DFT results

crystal; symmetry; method; result
Cu2MoS4; P-42m; r2SCAN+rVV10; "r.m.s. amplitude of thermal vibration of Cu along the c-axis at T = 298 K 0.149 Å; r.m.s. amplitude of thermal vibration of Cu transverse to the c-axis at T = 298 K 0.108 Å; r.m.s. amplitude of thermal vibration of Mo along the c-axis at T = 298 K 0.118 Å; r.m.s. amplitude of thermal vibration of Mo transverse to the c-axis at T = 298 K 0.079 Å; r.m.s. amplitude of thermal vibration of S along the c-axis at T = 298 K 0.129 Å; r.m.s. amplitude of thermal vibration of S transverse to the c-axis at T = 298 K 0.108 Å"
BaYAgSe2S; #63; r2SCAN+rVV10; "u_rms(S) along a at 298 K 0.089 Å; root-mean-square displacement of sulfur atoms along b at 298 K 0.101 Å; r.m.s. amplitude of thermal vibration of S along the c-axis at T = 298 K 0.088 Å"
Sr3GeO5; P4/ncc; r2SCAN; "r.m.s. amplitude of thermal vibration of Sr along the c-axis at T = 298 K 0.090 Å; r.m.s. amplitude of thermal vibration of Sr transverse to the c-axis at T = 298 K 0.093 Å; r.m.s. amplitude of thermal vibration of Ge along the c-axis at T = 298 K 0.064 Å; r.m.s. amplitude of thermal vibration of Ge transverse to the c-axis at T = 298 K 0.076 Å; r.m.s. amplitude of thermal vibration of O along the c-axis at T = 298 K 0.103 Å; r.m.s. amplitude of thermal vibration of O transverse to the c-axis at T = 298 K 0.108 Å"
Rb3TlIn2O6; #12; r2SCAN; "u_rms(In) along a at 298 K 0.067 Å; root-mean-square displacement of indium atoms along b at 298 K 0.067 Å; r.m.s. amplitude of thermal vibration of In along the c-axis at T = 298 K 0.078 Å; u_rms(O) along a at 298 K 0.084 Å; root-mean-square displacement of oxygen atoms along b at 298 K 0.084 Å; r.m.s. amplitude of thermal vibration of O along the c-axis at T = 298 K 0.086 Å"
BaSm2PdO5; #127; r2SCAN; "r.m.s. amplitude of thermal vibration of O along the c-axis at T = 298 K 0.086 Å; r.m.s. amplitude of thermal vibration of O transverse to the c-axis at T = 298 K 0.093 Å"
Pb2Sb2O7; Ima2; r2SCAN; "u_rms(Pb) along a at 298 K 0.103 Å; root-mean-square displacement of lead atoms along b at 298 K 0.107 Å; r.m.s. amplitude of thermal vibration of Pb along the c-axis at T = 298 K 0.092 Å; u_rms(Sb) along a at 298 K 0.058 Å; root-mean-square displacement of antimony atoms along b at 298 K 0.062 Å; r.m.s. amplitude of thermal vibration of Sb along the c-axis at T = 298 K 0.056 Å"
C7H7CoNO6; #15; r2SCAN+rVV10; "u_rms(Co) along a at 298 K 0.098 Å; root-mean-square displacement of cobalt atoms along b at 298 K 0.091 Å; r.m.s. amplitude of thermal vibration of Co along the c-axis at T = 298 K 0.131 Å; u_rms(C) along a at 298 K 0.093 Å; root-mean-square displacement of carbon atoms along b at 298 K 0.097 Å; r.m.s. amplitude of thermal vibration of C along the c-axis at T = 298 K 0.150 Å"
Mg2TaN3; Cmc21; r2SCAN; "u_rms(Mg) along a at 298 K 0.074 Å; root-mean-square displacement of magnesium atoms along b at 298 K 0.073 Å; r.m.s. amplitude of thermal vibration of Mg along the c-axis at T = 298 K 0.086 Å; u_rms(Ta) along a at 298 K 0.058 Å; root-mean-square displacement of tantalum atoms along b at 298 K 0.056 Å; r.m.s. amplitude of thermal vibration of Ta along the c-axis at T = 298 K 0.067 Å"
Y3AgO6; P-1; r2SCAN; "u_rms(Ag) along a at 298 K 0.071 Å; root-mean-square displacement of silver atoms along b at 298 K 0.056 Å; r.m.s. amplitude of thermal vibration of Ag along the c-axis at T = 298 K 0.059 Å; u_rms(Y) along a at 298 K 0.062 Å; root-mean-square displacement of yttrium atoms along b at 298 K 0.070 Å; r.m.s. amplitude of thermal vibration of Y along the c-axis at T = 298 K 0.077 Å"
Rb2Sn(IO3)6; #148; r2SCAN; "r.m.s. amplitude of thermal vibration of Rb along the c-axis at T = 298 K 0.129 Å; r.m.s. amplitude of thermal vibration of Rb transverse to the c-axis at T = 298 K 0.130 Å; r.m.s. amplitude of thermal vibration of Sn along the c-axis at T = 298 K 0.094 Å; r.m.s. amplitude of thermal vibration of Sn transverse to the c-axis at T = 298 K 0.088 Å; r.m.s. amplitude of thermal vibration of I along the c-axis at T = 298 K 0.100 Å; r.m.s. amplitude of thermal vibration of I transverse to the c-axis at T = 298 K 0.094 Å"
Cs3As2Cl9; P-3m1; r2SCAN+rVV10; "r.m.s. amplitude of thermal vibration of Cs along the c-axis at T = 298 K 0.162 Å; r.m.s. amplitude of thermal vibration of Cs transverse to the c-axis at T = 298 K 0.165 Å; r.m.s. amplitude of thermal vibration of As along the c-axis at T = 298 K 0.123 Å; r.m.s. amplitude of thermal vibration of As transverse to the c-axis at T = 298 K 0.131 Å; r.m.s. amplitude of thermal vibration of Cl along the c-axis at T = 298 K 0.157 Å; r.m.s. amplitude of thermal vibration of Cl transverse to the c-axis at T = 298 K 0.161 Å"
BaCaMg2Si2; #164; r2SCAN; "r.m.s. amplitude of thermal vibration of Ba along the c-axis at T = 298 K 0.102 Å; r.m.s. amplitude of thermal vibration of Ba transverse to the c-axis at T = 298 K 0.117 Å; r.m.s. amplitude of thermal vibration of Ca along the c-axis at T = 298 K 0.112 Å; r.m.s. amplitude of thermal vibration of Ca transverse to the c-axis at T = 298 K 0.119 Å; r.m.s. amplitude of thermal vibration of Mg along the c-axis at T = 298 K 0.173 Å; r.m.s. amplitude of thermal vibration of Mg transverse to the c-axis at T = 298 K 0.100 Å"